Q: What does r2SCAN give for Y2Co3Si5 in Ibam?
A: The resistivity times mean free path along worst axis is 27.3 ×10⁻¹⁶ Ω m² and the spin polarisation of current is 13 %.